Simulation summary

Within r²SCAN, Hf<sub>2</sub>ZnAl<sub>3</sub> (space group P6<sub>3</sub>/mmc) is found to have an energy above the convex hull of 20 meV/atom, a crystal binding energy relative to isolated atoms of 4.64 eV atom⁻¹, a N(E<sub>F</sub>) of 0.45 per eV per atom, a bare linear specific-heat coefficient γ<sub>b</sub> of 6.36 mJ/(mol K²), a crystal density of 8.29 g/cm^3 and a DFT+SOC formation energy of -0.481 eV atom⁻¹.